First-principles data

ilmenite-type AgSbO$_3$ was studied in r²SCAN+rVV10, where its conventional cell volume (hexagonal axes) equals 408.3 Å³ and its number of atoms in the cell equals 30. ZrGe2SiO8 (space group Immm) was studied in SevenNet-l3i5+D3(BJ) (machine-learned potential), where its conventional cell volume (48 atoms) equals 482.1 Å³. chalcopyrite MgGeAs$_2$ was studied in r²SCAN+rVV10, where its conventional cell volume (16 atoms) equals 390.7 Å³ and its volume per atom equals 24.42 Å³. Within SOGGA11, Ga$_3$InMgBa (space group P3m1) is found to have a conventional cell volume (6 atoms) of 161.6 Å³. Au$_2$CsF$_7$ (space group C2/c) was studied in DFT-r2SCAN, where its conventional cell volume (40 atoms) equals 737.6 Å³ and its volume per atom equals 18.44 Å³. Nb$_2$WS$_2$Te$_4$ (space group P3m1) was studied in rev-vdW-DF2, where its conventional cell volume (Z = 1) equals 215.4 Å³. Within PET-OMat-S (machine-learned potential), L12 Al$_3$Ti is found to have a conventional cell volume (4 atoms) of 63.00 Å³. HfMoAs4 (space group Cm) was studied in DFT-PBEsol, where its conventional cell volume (12 atoms) equals 215.1 Å³ and its volume per atom equals 17.93 Å³. Sn$_3$Cd$_5$ (space group P4/mmm) was studied in optB88-vdW, where its conventional cell volume equals 207.6 Å³, its number of atoms in the cell equals 8 and its volume per atom equals 25.94 Å³. Within DFT-PBEsol, Pb2MgS2Se (space group P-3m1) is found to have a conventional cell volume of 142.3 Å³, a number of formula units Z of 1 and a volume per atom of 23.72 Å³. In$_2$Li$_2$GeS$_6$ (space group Cc) was studied in r²SCAN+D4, where its conventional cell volume (Z = 4) equals 991.3 Å³. Within DFT-r2SCAN, InLa$_2$Ge$_2$ (space group P4/mbm) is found to have a conventional cell volume (Z = 2) of 263.8 Å³. SnGa$_4$Ba$_4$Se$_{12}$ (space group P$\bar{4}$2$_1$c) was studied in B3LYP, where its conventional cell volume equals 1321 Å³ and its number of atoms in the cell equals 42. Within DFT-r2SCAN, Cu$_4$C$_4$N$_4$SeS$_3$ (space group R3m) is found to have a conventional cell volume (hexagonal axes) of 843.3 Å³ and a number of formula units Z of 3. GaInN$_2$ (space group Pna2$_1$) was studied in DFT-r2SCAN, where its conventional cell volume equals 213.3 Å³ and its number of atoms in the cell equals 16. Within DFT-r2SCAN, WCrN2 (space group R3) is found to have a conventional cell volume (hexagonal axes, 36 atoms) of 328.7 Å³ and a volume per atom of 9.131 Å³. FeMgO$_2$ (space group Pmmm) was studied in DFT-PBE, where its conventional cell volume (4 atoms) equals 39.30 Å³ and its volume per atom equals 9.824 Å³. Within DFT-PBEsol, CuAgRh$_2$ (space group P1) is found to have a conventional cell volume of 55.55 Å³ and a number of formula units Z of 1. Within DFT (LDA), Ni2AuAgSn4 (space group P2/m) is found to have a conventional cell volume (Z = 1) of 150.1 Å³. Within DFT-r2SCAN, NbSn (space group P213) is found to have a conventional cell volume (Z = 4) of 161.5 Å³ and a volume per atom of 20.19 Å³. Pb3SeTe2 (space group P-3m1) was studied in DFT (LDA), where its conventional cell volume equals 187.4 Å³, its number of atoms in the cell equals 6 and its volume per atom equals 31.24 Å³. Within DFT-r2SCAN, Pd$_6$LaCa$_8$ (space group R$\bar{3}$) is found to have a conventional cell volume (hexagonal axes) of 1187 Å³, a number of atoms in the cell of 45 and a volume per atom of 26.38 Å³. AuKSe$_2$ (space group P4/mbm) was studied in DFT-HSE06, where its conventional cell volume (8 atoms) equals 229.2 Å³. HfCs$_2$F$_4$Br$_2$ (space group C2/m) was studied in DFT-r2SCAN, where its conventional cell volume (Z = 2) equals 508.9 Å³ and its volume per atom equals 28.27 Å³. Ca2Rh3Sb (space group R-3m) was studied in r²SCAN+D3(BJ), where its conventional cell volume (hexagonal axes, 18 atoms) equals 336.7 Å³. Within HSE06+D3, C2H6Se6 (space group P21/c) is found to have a conventional cell volume (Z = 2) of 576.7 Å³. Bi$_2$NbHf (space group Amm2) was studied in r²SCAN+D4, where its conventional cell volume equals 558.5 Å³, its number of formula units Z equals 6 and its volume per atom equals 23.27 Å³. Al$_4$CuNi$_2$ (space group I4/mmm) was studied in DFT-PBEsol, where its conventional cell volume (14 atoms) equals 187.9 Å³. Within rigid-ion Morse (force field), Zn$_2$CaO$_3$ (space group Immm) is found to have a conventional cell volume (Z = 2) of 133.4 Å³. ZrSrO$_3$ (space group Amm2) was studied in DFT (LDA), where its conventional cell volume (Z = 2) equals 138.3 Å³ and its volume per atom equals 13.83 Å³. Within DFT-PBEsol, Al$_5$PdMn$_4$ (space group P4/mmm) is found to have a conventional cell volume (10 atoms) of 129.5 Å³. Within DFT-HSE06, Al$_2$Ag$_2$TeS$_3$ (space group C2) is found to have a conventional cell volume of 376.5 Å³ and a number of atoms in the cell of 16.